Simulation summary

compound & space group & functional & result \\
\hline
ordered Ag3In0.5Ga0.5 & P4/mmm, No. 123 & MACE-MPA-0 (machine-learned potential) & cell volume V 146.5 Å³; number of atoms in the cell 8 \\
Sc3AsTe3 & I4132 & r2SCAN+rVV10 & cell volume 1485 Å³; number of atoms in the cell 56 \\
Al2MgB6 & P6/mmm, No. 191 & SG4 & conventional cell volume 77.82 Å³; number of formula units Z 1 \\
SnInCu2Au2 & I4mm, No. 107 & MACE-MPA-0 (machine-learned potential) & unit cell volume 224.0 Å³; number of formula units Z 2 \\
CuPt4NiFe2 & P4mm, No. 99 & r²SCAN & volume of the conventional unit cell 108.9 Å³; number of formula units Z 1; volume per atom 13.61 Å³ \\
Th3P4-type La3S4 & - & PBE+D3 & volume of the unit cell (28 atoms) 644.6 Å³; volume per atom 23.02 Å³ \\
L12 GaFe3 & - & r²SCAN & unit-cell volume 48.27 Å³; number of atoms in the cell 4 \\
Ir12V3Sc & Im-3m, No. 229 & GGA-PBEsol & unit cell volume 445.9 Å³; number of formula units Z 2 \\
TaTi2N3 & R32 & PET-OMat-S (machine-learned potential) & unit cell volume (hexagonal axes, Z = 3) 183.3 Å³ \\
Ca3Ta2O3Se4 & P63 & GGA-PBEsol & cell volume V 470.3 Å³; number of formula units Z 2; volume per atom 19.60 Å³ \\
C6H2B2Cl2O4 & P-1 & rVV10 & unit-cell volume (Z = 1) 199.7 Å³; volume per atom 12.48 Å³ \\
KPN2 & Fd-3m, No. 227 & PET-OMat-S (machine-learned potential) & volume of the unit cell (32 atoms) 418.4 Å³ \\